WIr2Al (P4/mmm)
functional: PBEsol
Θ_D (elastic): 432.2 K

LaRu3B2 (P6/mmm)
functional: PBEsol
Θ_D (elastic): 461.6 K

RbLaS2 (R-3m)
functional: PBEsol
Θ_D (elastic): 255.8 K

AlB2-type ZrB2 (P6/mmm)
functional: PBEsol
Θ_D (elastic): 946.6 K
expt.: Debye temperature = 585 K

AlB2-type NbB2 (P6/mmm)
functional: PBEsol
Θ_D (elastic): 880.3 K
expt.: Debye temperature = 617 K (calorimetric, low temperature, acoustic modes only convention, low-temperature heat capacity)

ordered LiI0.75Br0.25 (Pm-3m)
functional: PET-OMAD-S (machine-learned potential)
Θ_D (elastic): 219.2 K

WN (P6_3/mmc)
functional: PBEsol
Θ_D (elastic): 416.8 K

Ge2Sn (I41/amd)
functional: PBEsol
Θ_D (elastic): 271.9 K

Ti2RuAl (P4/mmm), using the Ti2RuCu cell parameters
functional: r2SCAN
Θ_D (elastic): 475.3 K

Rb2BrCl (P4/mmm)
functional: PBE
Θ_D (elastic): 148.1 K

ordered CaSe0.75S0.25 (Pm-3m)
functional: PBEsol
Θ_D (elastic): 360.1 K

CuAu-ordered Ga0.5Al0.5As
functional: PET-OMAD-S (machine-learned potential)
Θ_D (elastic): 333.7 K

ScGaN2 (P3m1)
functional: PBEsol
Θ_D (elastic): 506.4 K

RbLiS (P4/nmm)
functional: PBEsol
Θ_D (elastic): 274.6 K

TiAgAl2 (P4/mmm)
functional: r2SCAN
Θ_D (elastic): 459.2 K

WSiC2 (P3m1)
functional: PBEsol
Θ_D (elastic): 532.3 K

Sr3PbTe4 (Pm-3m)
functional: PET-OMAD-S (machine-learned potential)
Θ_D (elastic): 187.6 K

cotunnite-type BaCl2
functional: PBEsol
Θ_D (elastic): 191.7 K

NiRhAl2 (P4/mmm)
functional: PBE
Θ_D (elastic): 473.6 K

fcc Ag
functional: r2SCAN
Θ_D (elastic): 219.2 K
expt.: Debye temperature = 215 K (representative value)

ordered In0.5Ga0.5N (P3m1)
functional: PBEsol
Θ_D (elastic): 461.4 K

ordered Sr0.5Ca0.5S (P4/mmm)
functional: LDA
Θ_D (elastic): 398.0 K

Ga2PN (P3m1)
functional: PBEsol
Θ_D (elastic): 451.5 K

W3Ni (Pm-3m)
functional: r2SCAN
Θ_D (elastic): 299.2 K